Compound  Case  Theory  Remark  Result
Si_Ga at the ZrB2(0001)/GaN(0001) interface  0.71×10¹⁴/cm²  r²SCAN  the reference site may not be converged; an idealized interface; this method failed its lab check on Si and Ge  segregation energy E_seg from the GaN interior -0.99 eV
H_i at the Au(001)/β-Ga2O3(100) interface  2.83×10¹⁴/cm²  r²SCAN  a lone dopant may differ; an idealized interface; this method failed its lab check on Si and Ge  segregation energy relative to bulk β-Ga2O3 -1.25 eV; E_seg (from bulk Au) -0.69 eV; partition energy (inside Au less inside β-Ga2O3) -0.56 eV; electron Schottky barrier height shift, doped minus undoped 0.17 eV
S-doped Ti5Si3(0001)/Si(111) interface (S on Si site)  1.95×10¹⁴/cm²  r²SCAN  another sort of site lies lower; the contact is strongly strained; a lone dopant may differ; an idealized interface; this method failed its lab check  segregation energy E_seg from the Ti5Si3 interior -1.51 eV
Bi-doped TiSi(101)/Si(001) interface (Bi on Si site)  1.69×10¹⁴/cm²  HSE06  a nearly equal site gives another shift; an idealized interface; the same calculation in r2SCAN failed its lab check  E_seg (from bulk Si) -0.82 eV; segregation energy E_seg from the TiSi interior -2.14 eV; partitioning energy (bulk TiSi minus bulk Si) 1.32 eV; electron Schottky barrier height shift, doped minus undoped -0.35 eV
Be substituting for Al, Ga or In at the In0.5Al0.5P/In0.5Ga0.5P(001) interface  0.78×10¹⁴/cm²  r²SCAN  -  segregation energy E_seg from the In0.5Ga0.5P interior 0.03 eV; segregation energy E_seg from the In0.5Al0.5P interior -0.19 eV
As-doped NiGe(101)/Ge(111) interface (As on Ge site)  1.79×10¹⁴/cm²  HSE06  a lone dopant may differ; an idealized interface; the same calculation in r2SCAN failed its lab check  E_seg (from bulk Ge) -1.37 eV; segregation energy E_seg from the NiGe interior -0.64 eV; partitioning energy (bulk NiGe minus bulk Ge) -0.73 eV
Cu as an interstitial at the interface of TiSi(111) on Si(001)  0.56×10¹⁴ per cm²  r²SCAN  another sort of site lies lower; a nearly equal site gives another shift; an idealized interface; this method failed its lab check  E_seg (from bulk Si) -1.62 eV; segregation energy E_seg from the TiSi interior -2.05 eV; electron Schottky barrier height shift, doped minus undoped -0.06 eV
Y3Si5(0001)/Si(111) interface with interstitial Cl  1.3×10¹⁴/cm²  r²SCAN  another sort of site lies lower; a lone dopant may differ; an idealized interface; this method failed its lab check  E_seg (from bulk Si) -3.01 eV; segregation energy E_seg from the Y3Si5 interior -0.93 eV; partitioning energy (bulk Y3Si5 minus bulk Si) -2.07 eV; electron Schottky barrier height shift, doped minus undoped 0.04 eV
Al in place of Ga or In at the interface of In0.25Ga0.75As on GaAs(001)  0.78×10¹⁴ per cm²  r²SCAN  -  segregation energy E_seg from the GaAs interior -0.03 eV; segregation energy E_seg from the In0.25Ga0.75As interior 0.00 eV; shift in band alignment of In0.25Ga0.75As with respect to GaAs 0.00 eV
Sn-doped ScSi(010)/Si(001) interface (Sn on Si site)  0.42×10¹⁴/cm²  r²SCAN  an idealized interface; this method failed its lab check  E_seg (from bulk Si) -0.05 eV; segregation energy E_seg from the ScSi interior -0.21 eV
Mg in place of In at the interface of Au(001) on InP(001)  0.72×10¹⁴ per cm²  r²SCAN  the reference site may not be converged; an idealized interface; this method failed its lab check on Si and Ge  segregation energy E_seg from the InP interior -0.56 eV
interstitial Cl at the GaP/Si(001) interface  1.69×10¹⁴/cm²  HSE06  -  E_seg (from bulk Si) -0.05 eV
S in place of Si at the interface of C49-TiSi2(010) on Si(001)  0.84×10¹⁴ per cm²  r²SCAN  a nearly equal site gives another shift; the contact is strongly strained; the reference site may not be converged; an idealized interface; this method failed its lab check  E_seg (from bulk Si) -3.43 eV; segregation energy E_seg referenced to C49-TiSi2 bulk (negative = favors interface) -2.44 eV
C in place of N at the interface of Pd(001) on GaN(0001)  1.42×10¹⁴ per cm²  HSE06  the reference site may not be converged; a lone dopant may differ; an idealized interface; the same calculation in r2SCAN failed its lab check on Si and Ge  segregation energy E_seg from the GaN interior -1.37 eV
WSi2(110)/Si(111) interface with interstitial H  0.49×10¹⁴/cm²  r²SCAN  another sort of site lies lower; a nearly equal site gives another shift; the contact is strongly strained; an idealized interface; this method failed its lab check  E_seg (from bulk Si) -1.34 eV; segregation energy E_seg from the WSi2 interior -1.22 eV
carbon occupying the nitrogen site at the boundary between the Al0.25Ga0.75N layer and the underlying GaN(0001)  2.85×10¹⁴/cm²  r²SCAN  -  segregation energy E_seg from the GaN interior -0.01 eV; segregation energy E_seg from the Al0.25Ga0.75N interior -0.35 eV; ΔE for solute transfer (bulk GaN → bulk Al0.25Ga0.75N) 0.35 eV